Simulation summary

F6 Hg1 Tl1 (P-1) by r2SCAN+rVV10 => E<sub>hull</sub> 86 meV atom⁻¹, cohesive energy per atom 2.66 eV/atom, density 7.16 g/cm^3, formation energy E<sub>f</sub> calculated with spin–orbit coupling (SOC) -1.593 eV/atom
O5 S2 Tb2 Ti2 (I4/mmm) by DFT (r2SCAN) (remark: 4f levels left out) => E<sub>hull</sub> 0.0 meV atom⁻¹, density 5.65 g/cm^3
C<sub>4</sub>H<sub>6</sub>N<sub>2</sub>O<sub>6</sub> (P-1) by r2SCAN+rVV10 => E<sub>hull</sub> 121 meV atom⁻¹, cohesive energy per atom 4.78 eV/atom, density 1.90 g/cm^3
Cs1 O6 U1 W1 (Imma) by r2SCAN+U => E<sub>hull</sub> 0.0 meV atom⁻¹, density 6.86 g/cm^3
Bi2 Dy4 S9 (Pnma) by DFT (r2SCAN) (remark: 4f levels left out) => E<sub>hull</sub> 49 meV atom⁻¹, density 6.70 g/cm^3, formation energy E<sub>f</sub> calculated with spin–orbit coupling (SOC) -1.660 eV/atom
NiCrO<sub>4</sub>·H<sub>2</sub>O (C2/c) by r2SCAN+U => E<sub>hull</sub> 0.0 meV atom⁻¹, density 3.38 g/cm^3
NH4MnF3 (Pnma) by r2SCAN+U => E<sub>hull</sub> 0.0 meV atom⁻¹, density 2.85 g/cm^3; vs expt.: NH4MnF3 (cubic perovskite, Pm-3m): density = 2.829 g/cm³ (298 K, X-ray diffraction)
Ga2 O7 Sr4 (P2<sub>1</sub>/c) by DFT (r2SCAN) => E<sub>hull</sub> 0.0 meV atom⁻¹, cohesive energy per atom 5.23 eV/atom, density 4.99 g/cm^3
Cl1 Fr5 I4 (Immm) by r2SCAN+rVV10 => E<sub>hull</sub> 67 meV atom⁻¹, density 4.89 g/cm^3, formation energy E<sub>f</sub> calculated with spin–orbit coupling (SOC) -1.774 eV/atom
Cs2KMn3Cl9 (R3m) by r2SCAN+U+rVV10 => E<sub>hull</sub> 14 meV atom⁻¹, density 3.27 g/cm^3
FeVO<sub>4</sub> (iron(III) vanadate) (I-4) by r2SCAN+U => E<sub>hull</sub> 60 meV atom⁻¹, density 2.17 g/cm^3; vs expt.: FeVO4 (P-1): density = 3650 kg/m³
Ba3 Si4 (P4<sub>2</sub>/mnm) by DFT (r2SCAN) => E<sub>hull</sub> 0.0 meV atom⁻¹, cohesive energy per atom 4.05 eV/atom, density 3.97 g/cm^3